First-principles data

Au2InBi in Pm / DFT-r2SCAN / NN Au–Bi separation: 2.87 angstrom / NN Au–In separation: 2.90 angstrom
InCo4Y in No. 216 / DFT-r2SCAN / plasma energy: 3.84 eV / root-mean-square Fermi velocity: 2.68 ×10⁵ m/s / ρ0λ product: 10.5 ×10⁻¹⁶ Ω m² / current spin polarization: 32 %